{"compound": "FeB-type HfSi", "system": "dilute solid solution of barium", "method": "r²SCAN", "E_sol(Ba_Hf) [eV]": 3.51, "solution energy of Ba on the Hf site at saturation [eV]": 4.57, "volume change per Ba atom substituting for Hf [Å^3]": 20.7}